DFT results

At the DD-PBE0 level, Cu₄SiGeS₆ [P1] shows a theoretical minimum direct energy gap of 1.118 eV.
According to GGA-PBEsol, SnV₂O₆ [C2/c] has a theoretical minimum direct energy gap of 0.479 eV.
According to mBEEF, NaO [P6₃/mmc] (under 3 GPa pressure) has a theoretical minimum direct energy gap of 2.728 eV.
At the DD-RSH-CAM level, YGa₃N₄ [R3m] shows a theoretical minimum direct energy gap of 2.793 eV.
At the r²SCAN level, BaPdH₆ [R3̄m] (in the SrPdH₆ lattice) shows a theoretical minimum direct energy gap of 2.299 eV.
According to HSE, stannite-type Cu₂HgSnTe₄ ((001) biaxial strain, ε_∥ = +2.25%, ε_⊥ = 0) has a theoretical minimum direct energy gap of 0.325 eV, an E_strained − E_unstrained of 9.076 meV/atom and an average in-plane normal stress (+ tensile, − compressive) of 2.057 GPa.
According to revTPSS, MgCd₂Hg₂S₅ [R3m] (under 6 GPa pressure) has a theoretical minimum direct energy gap of 0.697 eV.
At the HSE level, a (112̄0) slab of HgAsP [P3m1] (thickness t = 7.0 Å) shows a theoretical minimum direct energy gap of 0.719 eV.